formula; symmetry; theory; result
ScPO4; Cmcm, no. 63; r²SCAN; "unit cell volume (24 atoms) 282.2 Å³; volume per atom 11.76 Å³"
NbRh; P4/mmm, no. 123; PET-OMat-S (machine-learned potential); unit cell volume (2 atoms) 32.02 Å³
TaVGe; P3m1, no. 156; LDA; "unit cell volume 47.09 Å³; number of formula units Z 1"
KMg2Cd2As3; R-3m, no. 166; r2SCAN+D4+SOC; "unit cell volume (hexagonal axes) 606.7 Å³; number of atoms in the cell 24"
KLu2TaO6; C2/m; PBE0+SOC; unit cell volume (40 atoms) 542.0 Å³
NiZnAl4; I4/mcm; r²SCAN; "unit cell volume 360.2 Å³; number of formula units Z 4"
PtZnSi; P4/nmm, no. 129; r²SCAN; "unit cell volume 98.70 Å³; number of atoms in the cell 6"
Ca3Ag3SbP2; P-6, no. 174; PET-MAD-S 1.6 (machine-learned potential); "unit cell volume 193.9 Å³; number of formula units Z 1; volume per atom 21.54 Å³"
K2HgSnS4; C2, no. 5; MACE-MPA-0 (machine-learned potential); unit cell volume (16 atoms) 467.4 Å³
CaSn4Te5; I4/m, no. 87; r2SCAN+rVV10; unit cell volume (20 atoms) 639.2 Å³
Tl4PoCl2; I-42d, no. 122; r2SCAN+rVV10; unit cell volume (Z = 4) 898.8 Å³
WBeB; P-62m, no. 189; r²SCAN; "unit cell volume (Z = 3) 85.23 Å³; volume per atom 9.470 Å³"